Calculated properties

We ran DFT (LDA) on RhAl3 (Pm-3m, cubic) and found that its conventional cell volume is 55.66 Å³ and its number of formula units Z is 1.
When AuCu3-type UPb3 (Pm-3m) is calculated with DFT-r2SCAN (remark: not the ground state), the conventional cell volume is 111.7 Å³ and the number of formula units Z is 1.